DFT results

According to r2SCAN, CeCoSb2 (space group P4/nmm, #129) has a unit cell volume of 187.2 Å³, a number of formula units Z of 2 and a volume per atom of 23.40 Å³.
At the PBE level, PtAgGa4 (space group P4/mmm, #123) shows a unit cell volume (6 atoms) of 119.0 Å³.
At the r2SCAN level, Li2BaSrSb2 (space group P-3m1, #164) shows a unit cell volume of 180.5 Å³ and a number of atoms in the cell of 6.
At the r2SCAN level, HfNiGa (space group P-62m, #189) shows a unit cell volume (Z = 3) of 135.8 Å³.
According to r2SCAN, Au(IO3)2 (space group P2_1/c, #14) has a unit cell volume of 336.8 Å³, a number of formula units Z of 2 and a volume per atom of 18.71 Å³.
At the r2SCAN level, YNiZn (space group Pmma) shows a unit cell volume (Z = 6) of 321.7 Å³.
According to r2SCAN, Fe2SnGe (space group P6/mmm) has a unit cell volume of 393.1 Å³ and a number of formula units Z of 6.
According to PBEsol, Ag5Si (space group C2/m, #12) has a unit cell volume of 195.3 Å³ and a number of formula units Z of 2.
According to PBEsol, Hf2WVO8 (space group Cmmm, #65) has a unit cell volume of 280.7 Å³ and a number of formula units Z of 2.
According to r2SCAN, BaCaPtAs2 (space group C2/m, #12) has a unit cell volume of 518.8 Å³, a number of formula units Z of 4 and a volume per atom of 25.94 Å³.
According to PBEsol, VLiI2F (space group P2/m, #10) has a unit cell volume of 117.2 Å³ and a number of formula units Z of 1.
At the r2SCAN-L level, CaPdTe (space group F-43m) shows a unit cell volume of 295.8 Å³ and a number of formula units Z of 4.
According to r2SCAN, TiRu3P2 (space group Pmc2_1, #26) has a unit cell volume (Z = 2) of 160.7 Å³.
According to r2SCAN, TiAl4C4 (space group I4/m, #87) has a unit cell volume (18 atoms) of 218.5 Å³ and a volume per atom of 12.14 Å³.
At the r2SCAN level, AlZrCN (space group R3m, #160) shows a unit cell volume (hexagonal axes, 12 atoms) of 131.8 Å³.
According to r2SCAN0, Li2BeCl4 (space group Pmn2_1, #31) has a unit cell volume of 299.2 Å³, a number of atoms in the cell of 14 and a volume per atom of 21.37 Å³.
According to r2SCAN+D3(BJ)-ATM, C8H8N4O2 (space group P2_1/c, #14) has a unit cell volume (44 atoms) of 386.3 Å³ and a volume per atom of 8.781 Å³.
At the PET-OMat-S (machine-learned potential) level, CaTi2S4 (space group Imma, #74) shows a unit cell volume of 601.6 Å³, a number of atoms in the cell of 28 and a volume per atom of 21.49 Å³.
According to PBEsol, W3TiN4 (space group Pm, #6) has a unit cell volume (8 atoms) of 90.15 Å³.
At the r2SCAN level, Sc3Zr3MnBi2 (space group P-62m, #189) shows a unit cell volume (Z = 1) of 211.7 Å³.
According to PBEsol, ScCuOTe (space group P4/nmm, #129) has a unit cell volume (Z = 2) of 130.9 Å³ and a volume per atom of 16.36 Å³.
According to r2SCAN, BiMoN3 (space group Cmcm, #63) has a unit cell volume (Z = 4) of 291.7 Å³ and a volume per atom of 14.59 Å³.
According to r2SCAN+rVV10, KNaMnSe3 (space group P-1, #2) has a unit cell volume (12 atoms) of 307.9 Å³.
According to r2SCAN, Hg3Cd2S5 (space group R-3m) has a unit cell volume (hexagonal axes) of 626.6 Å³ and a number of atoms in the cell of 30.